Fe2CoNi in P4/mmm by EAM (force field) -> unit cell volume (Z = 1) 45.81 Å³
CeOs2Si2 in I4/mmm by DFT-PBEsol -> unit cell volume 167.1 Å³, number of formula units Z 2